DFT results

With r2SCAN with spin–orbit coupling, we obtain for CB electrons in monoclinic Sn4TeS3 [Pm] (remark: The undoped crystal's own electrons and holes change the coefficient by 10 μV/K or more up to 10¹⁸ per cm³ at 600 K and up to 10¹⁹ at 900 K, and the second set's often at heavier doping and lower temperature too. Those values hang on the gap, and on giving electrons and holes the same relaxation time. r2SCAN usually makes a gap too narrow. HSE06 gives these bands a gap of 0.66 eV) a thermopower at 900 K for a doping level of 1e+18 cm⁻³ of -48 μV/K, a thermopower at 900 K for a doping level of 1e+19 cm⁻³ of -362 μV/K, a thermopower at 900 K for a doping level of 1e+20 cm⁻³ of -282 μV/K and a thermopower at 900 K for a doping level of 1e+21 cm⁻³ of -134 μV/K.
Calculations on p-type conduction in cubic Sc4C3 [I-43d] with HSE06 with spin–orbit coupling yield a thermopower at 900 K for a doping level of 1e+18 cm⁻³ of 540 μV/K, a thermopower at 900 K for a doping level of 1e+19 cm⁻³ of 359 μV/K and a thermopower at 900 K for a doping level of 1e+20 cm⁻³ of 175 μV/K.
With HSE06 with spin–orbit coupling, we obtain for CB electrons in tetragonal BaZnBi2 [I4/mmm] a thermopower at 900 K for a doping level of 1e+18 cm⁻³ of -5 μV/K, a thermopower at 900 K for a doping level of 1e+19 cm⁻³ of -6 μV/K, a thermopower at 900 K for a doping level of 1e+20 cm⁻³ of -18 μV/K and a thermopower at 900 K for a doping level of 1e+21 cm⁻³ of -72 μV/K.
With r2SCAN with spin–orbit coupling, we obtain for CB electrons in orthorhombic Nd4O4Se3 [Amm2] a thermopower at 900 K for a doping level of 1e+18 cm⁻³ of -647 μV/K, a thermopower at 900 K for a doping level of 1e+19 cm⁻³ of -450 μV/K, a thermopower at 900 K for a doping level of 1e+20 cm⁻³ of -258 μV/K and a thermopower at 900 K for a doping level of 1e+21 cm⁻³ of -90 μV/K.